Calculated properties

Crystal, Symmetry, Theory, Result
rhombohedral Tl2RaS2, R-3m, r²SCAN+rVV10, m_e* 0.48 m₀
orthorhombic CaCuSn3, Cmmm, r2SCAN meta-GGA, maximum ρλ over the transport axes 60.0 ×10⁻¹⁶ Ω m²